Calculated properties

compound	space group	theory	result
Au<sub>2</sub>Se<sub>4</sub>O<sub>11</sub>	C2/c, #15	DFT-r2SCAN	C44 10.9 GPa; C55 8.9 GPa; C66 6.8 GPa; C15 -18.0 GPa; C25 -3.5 GPa; C35 0.9 GPa
ZnLa<sub>3</sub>	P4/mmm, #123	DFT-r2SCAN	C11 63.8 GPa; C12 17.1 GPa; C13 23.9 GPa; C33 47.0 GPa; C44 31.4 GPa; C66 18.4 GPa
GaLuO<sub>3</sub>	P6<sub>3</sub>cm, #185	DFT-r2SCAN	C11 259 GPa; C12 121 GPa; C13 146 GPa; C33 341 GPa; C44 115 GPa
HgIn2S4	Fd-3m	DFT-r2SCAN	C11 86.7 GPa; C12 65.0 GPa; C44 37.6 GPa
V<sub>5</sub>Se<sub>2</sub>S<sub>2</sub>	C2/m, #12	DFT-r2SCAN	C44 48.6 GPa; C55 29.8 GPa; C66 50.8 GPa; C15 1.7 GPa; C25 1.1 GPa; C35 10.7 GPa
SrSnO3	Imma	DFT-r2SCAN	C11 285 GPa; C12 84.6 GPa; C13 104 GPa; C22 279 GPa; C23 106 GPa; C33 309 GPa
CaLaZn3	Cmcm	DFT-r2SCAN	C44 28.6 GPa; C55 16.0 GPa; C66 12.0 GPa
(NH₄)₂SrFe(CN)₆·2H₂O	C2/c, #15	r2SCAN+rVV10	C44 20.0 GPa; C55 14.6 GPa; C66 12.3 GPa; C15 -3.5 GPa; C25 7.0 GPa; C35 1.7 GPa
hexagonal LaCl<sub>3</sub>	P6<sub>3</sub>/m, #176	r2SCAN+rVV10	C11 51.7 GPa; C12 22.0 GPa; C13 33.3 GPa; C33 76.4 GPa; C44 28.7 GPa
Cr<sub>4</sub>CuO<sub>12</sub>	C2, #5	r2SCAN+U	C44 16.6 GPa; C55 17.3 GPa; C66 14.0 GPa; C15 1.0 GPa; C25 2.9 GPa; C35 -8.9 GPa
CrFeMnO<sub>4</sub>	P4<sub>1</sub>22, #91	r2SCAN+U	C11 273 GPa; C12 115 GPa; C13 152 GPa; C33 240 GPa; C44 82.3 GPa; C66 43.8 GPa
PbZn4SiTeO10	Pnma	DFT-r2SCAN	C11 216 GPa; C12 75.9 GPa; C13 80.4 GPa; C22 175 GPa; C23 81.9 GPa; C33 183 GPa
Mo<sub>2</sub>Er<sub>5</sub>O<sub>12</sub>	C2, #5	r2SCAN+U	C46 16.4 GPa
CdCu<sub>2</sub>SiSeS<sub>3</sub>	Cm, #8	DFT-r2SCAN	C44 40.3 GPa; C55 39.2 GPa; C66 18.7 GPa; C15 -0.8 GPa; C25 0.1 GPa; C35 -0.3 GPa
Mg2InVO6	R3	DFT-r2SCAN	C11 278 GPa; C12 119 GPa; C13 85.8 GPa; C33 262 GPa; C44 58.6 GPa; C14 16.4 GPa
RhCo<sub>3</sub>La<sub>8</sub>	Cm, #8	DFT-r2SCAN	C44 13.9 GPa; C55 13.3 GPa; C66 12.7 GPa; C15 -1.0 GPa; C25 -0.3 GPa; C35 0.9 GPa